DFT results

Calculations on tetragonal Y$_2$TaIr$_2$PtSb$_3$ (I-4m2) with r2SCAN meta-GGA yield a cell volume (Z = 2) of 398.7 Å³.
Calculations on trigonal Ni$_2$GaAlSn (P3m1) with DFT (PBE) yield a cell volume V (5 atoms) of 77.05 Å³ and a volume per atom of 15.41 Å³.
With r2SCAN meta-GGA, we obtain for trigonal SrTiTeO$_6$ (P-31c) a unit cell volume (18 atoms) of 250.6 Å³ and a volume per atom of 13.92 Å³.
Calculations on rhombohedral In$_2$ZrN$_2$ (R-3m) with optB88-vdW yield a cell volume V (hexagonal axes) of 272.6 Å³, a number of atoms in the cell of 15 and a volume per atom of 18.17 Å³.
Calculations on Mg3V2Si4O14 (C2/c) with r2SCAN+U yield a cell volume V of 1027 Å³ and a number of atoms in the cell of 92.
Calculations on tetragonal Cd$_6$STe$_5$ (P-4m2) with r2SCAN meta-GGA yield a cell volume V (12 atoms) of 401.1 Å³.
With r2SCAN meta-GGA, we obtain for ZrNb2C3 (Immm) a unit cell volume of 141.5 Å³ and a number of atoms in the cell of 12.
With r2SCAN+U, we obtain for BaMnTaO5 (C2/m) a conventional cell volume of 813.4 Å³ and a number of atoms in the cell of 64.
Calculations on chalcopyrite AgGaTe$_2$ with MS0 yield a unit cell volume (16 atoms) of 480.4 Å³ and a volume per atom of 30.03 Å³.
Calculations on La5Cr3Tc3O18 (P3) with r2SCAN meta-GGA yield a unit cell volume (Z = 1) of 357.3 Å³.
Calculations on SnGe2Si2 (C2/m) with HSE06 hybrid DFT yield a volume of the unit cell (20 atoms) of 473.7 Å³ and a volume per atom of 23.68 Å³.
With r2SCAN meta-GGA, we obtain for rhombohedral MgHg$_4$S$_3$Te$_2$ (R3m) a cell volume (hexagonal axes) of 878.4 Å³ and a number of atoms in the cell of 30.
With r2SCAN meta-GGA, we obtain for Zr2Ir6B (P4/mmm) a volume of the unit cell (Z = 1) of 132.7 Å³.
Calculations on rhombohedral Pt$_2$Au$_3$ (R-3m) with r2SCAN meta-GGA yield a conventional cell volume (hexagonal axes, 15 atoms) of 248.2 Å³.
Calculations on monoclinic Ge$_2$SeTe (Pm) with rev-vdW-DF2 yield a volume of the conventional unit cell of 215.3 Å³ and a number of atoms in the cell of 8.
Calculations on orthorhombic Fe$_2$GaB$_2$ (Cmmm) with r2SCAN meta-GGA yield a unit cell volume of 91.40 Å³ and a number of atoms in the cell of 10.